Calculated properties

Calculations on ScAl3N4 (space group Cm) with r2SCAN with the gap of HSE06, with independent particles yield a film's extinction coefficient k at 365 nm of 0.00 and a film's refractive index n at 365 nm of 2.29.